Calculated properties

Crystal & Space group & System & Functional & Remark & Result \\
\hline
W$_{3}$MoSi$_{8}$ & #65 & (010) in-plane biaxial strain of +3.6% & PET-MAD-S 1.6 (machine-learned potential) & - & strain energy 45.94 meV atom⁻¹; average in-plane normal stress (+ tensile, − compressive) 14.42 GPa \\
SrPdCd$_{2}$ & #63 & - & r²SCAN & - & EPC constant λ 0.43; percentage of the electron-phonon coupling constant λ from the three lowest branches 29 %; T$_{c}$ 0.26 K; anisotropic superconducting transition temperature 0.30 K; critical temperature T$_{c}$ estimated with McMillan's equation 0.31 K; Allen–Dynes T$_{c}$ 0.31 K \\
Ca$_{3}$C$_{3}$Se & #1 & T/K = 600 & r²SCAN & - & a-axis κ$_{ph}$ within one 100 nm crystallite 1.5 W m-1 K-1; intragranular κ$_{lat}$ along the b axis (grain size 100 nm) 1.4 W m-1 K-1; lattice thermal conductivity along the c axis within a single 100 nm grain 1.4 W m-1 K-1 \\
La$_{6}$AsS$_{5}$ & #12 & - & r2SCAN+rVV10 & - & elastic modulus c$_{46}$ 29.7 GPa \\
Cs2CaZnAs2 & Ibam & - & r2SCAN + spin-orbit coupling & - & spin splitting ΔE$_{VB}$ 0.00 meV; α (VB spin splitting) 0.00 eV Å; conduction-band spin splitting Δ$_{c}$ 0.00 meV; SOC-induced spin-splitting parameter α (conduction band) 0.00 eV Å \\
TaVCr4 & F-43m & - & r²SCAN & - & V$_{zz}$(Ta) 0.00 ×10²¹ V/m²; V$_{zz}$(V) 0.00 ×10²¹ V/m²; V$_{zz}$(Cr) -1.82 ×10²¹ V/m²; quadrupole asymmetry parameter for chromium 0.00; Cr quadrupolar coupling constant C$_{Q}$ (absolute value) 6.60 MHz; maximum chromium nuclear quadrupole resonance (NQR) frequency 3.30 MHz \\
TaNi$_{7}$P$_{2}$ & #139 & - & r²SCAN & - & bulk modulus B$_{0}$ 215 GPa \\
Bi$_{3}$O$_{3}$S & #148 & - & r2SCAN + spin-orbit coupling & The undoped crystal's own electrons and holes change the coefficient by 10 μV/K or more up to 10²¹ per cm³ at 300 K, up to 10²¹ at 600 K and up to 10²¹ at 900 K, and the second set's often at heavier doping and lower temperature too. Those values hang on the overlap, and on giving electrons and holes the same relaxation time. r2SCAN can close a real gap. HSE06 gives these bands no gap & intrinsic conductivity per unit relaxation time (σ/τ) at T = 300 K 48 ×10¹⁸ per Ω m s; intrinsic conductivity per unit relaxation time (σ/τ) at T = 600 K 53 ×10¹⁸ per Ω m s; intrinsic conductivity per unit relaxation time (σ/τ) at T = 900 K 55 ×10¹⁸ per Ω m s \\
PbMn7O12 & Im-3 & - & r²SCAN & - & heat of formation -1.99 eV per atom \\
non-crystalline La$_{2}$Hf$_{2}$O$_{7}$ & - & Ce atom occupying a Hf site, mean of the individual site values & HSE & this method missed its lab check; a learned potential made the glass; only 2 of 6 sites gave a value & vertical charge transition level above the VBM, charge 0 to +1 -0.15 eV; E$_{C}$ − E$_{t}$, vertical transition 0 → +1 5.47 eV \\
PtCoO$_{2}$(01$\bar{1}$2) (R$\bar{3}$m) deposited on Nb$_{3}$B$_{4}$(011) (Immm) & - & - & r2SCAN+rVV10 & - & separation work 3.74 J m-2; shortest interatomic distance across the interface 2.00 angstrom; contact potential difference Φ(PtCoO$_{2}$) − Φ(Nb$_{3}$B$_{4}$) 0.71 eV \\
CsLiPbCl$_{6}$ & #149 & - & r2SCAN+rVV10 & - & quadrupole asymmetry parameter for lead 0.00; V$_{zz}$(Cl) 18.4 ×10²¹ V/m²; quadrupole asymmetry parameter for chlorine 0.17; Cl quadrupolar coupling constant C$_{Q}$ (absolute value) 36.3 MHz; maximum chlorine nuclear quadrupole resonance (NQR) frequency 18.2 MHz \\